C4H7ClN2Na2O4S in Imma | r2SCAN+rVV10 | isochoric molar heat capacity at 50 K 59 J/(mol K) | isochoric molar heat capacity at 100 K 132 J/(mol K) | isochoric molar heat capacity at 200 K 214 J/(mol K) | isochoric molar heat capacity at 298 K 271 J/(mol K) | isochoric molar heat capacity at 600 K 374 J/(mol K) | isochoric molar heat capacity at 1000 K 433 J/(mol K)
β′-molybdenum trioxide (MoO3) in P2$_{1}$/c | r2SCAN | isochoric molar heat capacity at 50 K 10.4 J/(mol K) | isochoric molar heat capacity at 100 K 30.4 J/(mol K) | isochoric molar heat capacity at 200 K 57.6 J/(mol K) | isochoric molar heat capacity at 298 K 72.4 J/(mol K) | isochoric molar heat capacity at 600 K 90.0 J/(mol K) | isochoric molar heat capacity at 1000 K 96.0 J/(mol K); vs measured: MoO3 (orthorhombic, Pnma): heat capacity = 75 J/(mol K) (298 K)
α-VO(TeO$_{3}$) | r2SCAN+U | isochoric molar heat capacity at 50 K 16.2 J/(mol K) | isochoric molar heat capacity at 100 K 45.0 J/(mol K) | isochoric molar heat capacity at 200 K 87.6 J/(mol K) | isochoric molar heat capacity at 298 K 111.6 J/(mol K) | isochoric molar heat capacity at 600 K 137.4 J/(mol K) | isochoric molar heat capacity at 1000 K 145.2 J/(mol K)
BaPdSn3 in I4mm | r2SCAN | isochoric molar heat capacity at 50 K 65.5 J/(mol K) | isochoric molar heat capacity at 100 K 102.5 J/(mol K) | isochoric molar heat capacity at 200 K 118.5 J/(mol K) | isochoric molar heat capacity at 298 K 122.0 J/(mol K) | isochoric molar heat capacity at 600 K 124.0 J/(mol K) | isochoric molar heat capacity at 1000 K 124.5 J/(mol K)
rock-salt cesium iodide (CsI) | r2SCAN+rVV10 | isochoric molar heat capacity at 50 K 41.0 J/(mol K) | isochoric molar heat capacity at 100 K 47.4 J/(mol K) | isochoric molar heat capacity at 200 K 49.2 J/(mol K) | isochoric molar heat capacity at 298 K 49.6 J/(mol K) | isochoric molar heat capacity at 600 K 49.8 J/(mol K) | isochoric molar heat capacity at 1000 K 49.8 J/(mol K); vs measured: CsI (CsCl type, Pm-3m): heat capacity = 51.52 J/(mol K)
Ba2CaIrO6 in Fm-3m | r2SCAN | isochoric molar heat capacity at 50 K 55 J/(mol K) | isochoric molar heat capacity at 100 K 108 J/(mol K) | isochoric molar heat capacity at 200 K 172 J/(mol K) | isochoric molar heat capacity at 298 K 203 J/(mol K) | isochoric molar heat capacity at 600 K 235 J/(mol K) | isochoric molar heat capacity at 1000 K 244 J/(mol K)
monoclinic C$_{2}$H$_{10}$N$_{2}$O$_{12}$S$_{4}$Zn$_{3}$ in C2/c | r2SCAN+rVV10 | isochoric molar heat capacity at 50 K 102 J/(mol K) | isochoric molar heat capacity at 100 K 211 J/(mol K) | isochoric molar heat capacity at 200 K 340 J/(mol K) | isochoric molar heat capacity at 298 K 429 J/(mol K) | isochoric molar heat capacity at 600 K 594 J/(mol K) | isochoric molar heat capacity at 1000 K 693 J/(mol K)
orthorhombic SrCaMgAs$_{2}$ in Cmc2$_{1}$ | r2SCAN+rVV10 | isochoric molar heat capacity at 50 K 38.0 J/(mol K) | isochoric molar heat capacity at 100 K 81.0 J/(mol K) | isochoric molar heat capacity at 200 K 110.0 J/(mol K) | isochoric molar heat capacity at 298 K 117.5 J/(mol K) | isochoric molar heat capacity at 600 K 123.0 J/(mol K) | isochoric molar heat capacity at 1000 K 124.0 J/(mol K)
monoclinic silver arsenate (Ag3AsO4) in C2/c | r2SCAN | isochoric molar heat capacity at 50 K 60.8 J/(mol K) | isochoric molar heat capacity at 100 K 100.0 J/(mol K) | isochoric molar heat capacity at 200 K 141.6 J/(mol K) | isochoric molar heat capacity at 298 K 163.2 J/(mol K) | isochoric molar heat capacity at 600 K 187.2 J/(mol K) | isochoric molar heat capacity at 1000 K 195.2 J/(mol K); vs measured: Ag3AsO4 (P-43n): heat capacity = 173.86 J/(mol K) (298.15 K)
tetragonal Ag$_{3}$CuIn$_{4}$Te$_{8}$ in P$\bar{4}$ | r2SCAN+rVV10 | isochoric molar heat capacity at 50 K 205 J/(mol K) | isochoric molar heat capacity at 100 K 320 J/(mol K) | isochoric molar heat capacity at 200 K 376 J/(mol K) | isochoric molar heat capacity at 298 K 389 J/(mol K) | isochoric molar heat capacity at 600 K 397 J/(mol K) | isochoric molar heat capacity at 1000 K 398 J/(mol K)
orthorhombic Cu$_{2}$GaF$_{6}$ in Pnnm | r2SCAN | isochoric molar heat capacity at 50 K 45.0 J/(mol K) | isochoric molar heat capacity at 100 K 102.6 J/(mol K) | isochoric molar heat capacity at 200 K 168.3 J/(mol K) | isochoric molar heat capacity at 298 K 194.4 J/(mol K) | isochoric molar heat capacity at 600 K 216.0 J/(mol K) | isochoric molar heat capacity at 1000 K 221.4 J/(mol K)
Nd2MoO6 in I41/acd | r2SCAN | isochoric molar heat capacity at 50 K 35.1 J/(mol K) | isochoric molar heat capacity at 100 K 81.9 J/(mol K) | isochoric molar heat capacity at 200 K 143.1 J/(mol K) | isochoric molar heat capacity at 298 K 173.7 J/(mol K) | isochoric molar heat capacity at 600 K 207.9 J/(mol K) | isochoric molar heat capacity at 1000 K 217.8 J/(mol K)
tetragonal RbTcF$_{8}$ in P4/nmm | r2SCAN | isochoric molar heat capacity at 50 K 72 J/(mol K) | isochoric molar heat capacity at 100 K 102 J/(mol K) | isochoric molar heat capacity at 200 K 162 J/(mol K) | isochoric molar heat capacity at 298 K 198 J/(mol K) | isochoric molar heat capacity at 600 K 234 J/(mol K) | isochoric molar heat capacity at 1000 K 244 J/(mol K)
orthorhombic Ba$_{2}$MgP$_{2}$ in Ibam | r2SCAN+rVV10 | isochoric molar heat capacity at 50 K 44.0 J/(mol K) | isochoric molar heat capacity at 100 K 80.5 J/(mol K) | isochoric molar heat capacity at 200 K 108.5 J/(mol K) | isochoric molar heat capacity at 298 K 117.0 J/(mol K) | isochoric molar heat capacity at 600 K 122.5 J/(mol K) | isochoric molar heat capacity at 1000 K 124.0 J/(mol K)
AgCdAlTe3 in Cm | r2SCAN+rVV10 | isochoric molar heat capacity at 50 K 71.4 J/(mol K) | isochoric molar heat capacity at 100 K 111.0 J/(mol K) | isochoric molar heat capacity at 200 K 136.2 J/(mol K) | isochoric molar heat capacity at 298 K 142.8 J/(mol K) | isochoric molar heat capacity at 600 K 148.2 J/(mol K) | isochoric molar heat capacity at 1000 K 148.8 J/(mol K)
monoclinic Zn$_{2}$MoO$_{4}$(SeO$_{3}$) in P2$_{1}$ | r2SCAN | isochoric molar heat capacity at 50 K 50 J/(mol K) | isochoric molar heat capacity at 100 K 107 J/(mol K) | isochoric molar heat capacity at 200 K 173 J/(mol K) | isochoric molar heat capacity at 298 K 208 J/(mol K) | isochoric molar heat capacity at 600 K 252 J/(mol K) | isochoric molar heat capacity at 1000 K 265 J/(mol K)
FeAsO4 in P-1 | r2SCAN+U | isochoric molar heat capacity at 50 K 16.8 J/(mol K) | isochoric molar heat capacity at 100 K 45.0 J/(mol K) | isochoric molar heat capacity at 200 K 84.6 J/(mol K) | isochoric molar heat capacity at 298 K 107.4 J/(mol K) | isochoric molar heat capacity at 600 K 135.0 J/(mol K) | isochoric molar heat capacity at 1000 K 144.0 J/(mol K); vs measured: FeAsO4 (phase not stated): heat capacity = 117.05 J/(mol K) (298 K)
monoclinic C$_{6}$H$_{4}$CuN$_{6}$O$_{2}$ in P2$_{1}$/m | r2SCAN+rVV10 | isochoric molar heat capacity at 50 K 48 J/(mol K) | isochoric molar heat capacity at 100 K 95 J/(mol K) | isochoric molar heat capacity at 200 K 156 J/(mol K) | isochoric molar heat capacity at 298 K 207 J/(mol K) | isochoric molar heat capacity at 600 K 325 J/(mol K) | isochoric molar heat capacity at 1000 K 395 J/(mol K)
Hf2Zn in I4/mmm | r2SCAN | isochoric molar heat capacity at 50 K 31.5 J/(mol K) | isochoric molar heat capacity at 100 K 57.6 J/(mol K) | isochoric molar heat capacity at 200 K 69.9 J/(mol K) | isochoric molar heat capacity at 298 K 72.6 J/(mol K) | isochoric molar heat capacity at 600 K 74.1 J/(mol K) | isochoric molar heat capacity at 1000 K 74.7 J/(mol K)
hexagonal LaCuIn in P$\bar{6}$2m | r2SCAN | isochoric molar heat capacity at 50 K 38.7 J/(mol K) | isochoric molar heat capacity at 100 K 62.1 J/(mol K) | isochoric molar heat capacity at 200 K 71.4 J/(mol K) | isochoric molar heat capacity at 298 K 73.2 J/(mol K) | isochoric molar heat capacity at 600 K 74.4 J/(mol K) | isochoric molar heat capacity at 1000 K 74.7 J/(mol K)
orthorhombic RhPTe in Pbca | r2SCAN | isochoric molar heat capacity at 50 K 13.2 J/(mol K) | isochoric molar heat capacity at 100 K 36.9 J/(mol K) | isochoric molar heat capacity at 200 K 59.7 J/(mol K) | isochoric molar heat capacity at 298 K 67.2 J/(mol K) | isochoric molar heat capacity at 600 K 72.9 J/(mol K) | isochoric molar heat capacity at 1000 K 74.1 J/(mol K)
FeTa3S6 in P6322 | r2SCAN | isochoric molar heat capacity at 50 K 42 J/(mol K) | isochoric molar heat capacity at 100 K 108 J/(mol K) | isochoric molar heat capacity at 200 K 189 J/(mol K) | isochoric molar heat capacity at 298 K 218 J/(mol K) | isochoric molar heat capacity at 600 K 241 J/(mol K) | isochoric molar heat capacity at 1000 K 246 J/(mol K)
Mn2RuSi in F-43m | r2SCAN | isochoric molar heat capacity at 50 K 16.8 J/(mol K) | isochoric molar heat capacity at 100 K 49.6 J/(mol K) | isochoric molar heat capacity at 200 K 80.8 J/(mol K) | isochoric molar heat capacity at 298 K 90.4 J/(mol K) | isochoric molar heat capacity at 600 K 97.2 J/(mol K) | isochoric molar heat capacity at 1000 K 98.8 J/(mol K)
rhombohedral Ba$_{3}$NiO$_{4}$ in R$\bar{3}$ | r2SCAN+U | isochoric molar heat capacity at 50 K 57.6 J/(mol K) | isochoric molar heat capacity at 100 K 114.4 J/(mol K) | isochoric molar heat capacity at 200 K 160.8 J/(mol K) | isochoric molar heat capacity at 298 K 178.4 J/(mol K) | isochoric molar heat capacity at 600 K 193.6 J/(mol K) | isochoric molar heat capacity at 1000 K 197.6 J/(mol K)